At the HSE level, YAlB in Cmcm shows a compression modulus of 84 GPa.

At the r²SCAN+rVV10 level, zinc lead bismuth arsenide (ZnPbBiAs) in No. 160 shows a compression modulus of 45 GPa.

At the r²SCAN level, Cu6FeGeS8 in F-43m shows a compression modulus of 84 GPa.

At the r²SCAN level, Sr2Pd3AgZn4 in P-4m2 shows a compression modulus of 76 GPa.

According to r²SCAN, the Ti-Al-Pb compound Ti$_5$AlPb$_2$ in No. 140 has a compression modulus of 105 GPa.

At the r²SCAN+rVV10 level, Ca$_2$PbSnPo$_3$Te in No. 47 shows a compression modulus of 41 GPa.

According to r²SCAN+rVV10, cesium rubidium selenide (CsRbSe$_5$) in No. 8 has a compression modulus of 20 GPa.

According to r²SCAN, TiMo$_5$HTe$_8$ in No. 144 has a compression modulus of 37 GPa.

According to WC, K$_6$AsBi in No. 187 has a compression modulus of 14 GPa.

According to r²SCAN+rVV10, C$_8$H$_4$KNO$_2$ in No. 14 has a compression modulus of 15 GPa.

According to r²SCAN, the Fe-Co-Zn compound FeCo$_2$Zn in No. 123 has a compression modulus of 176 GPa.

At the r²SCAN level, silver aluminum antimonide (Ag$_6$AlSb) in No. 123 shows a compression modulus of 96 GPa.

According to r²SCAN, Ni3Ti-type TiPd$_3$ has a compression modulus of 198 GPa.

According to PET-OMat-S (machine-learned potential), the Ti-Pt compound Ti$_2$Pt$_3$ in No. 139 has a compression modulus of 185 GPa.

According to r²SCAN+rVV10, nickel chromium telluride (Ni$_2$CrTe$_3$) in No. 11 has a compression modulus of 34 GPa.

According to r²SCAN, neodymium nickel phosphide (NdNiP) in No. 194 has a compression modulus of 122 GPa.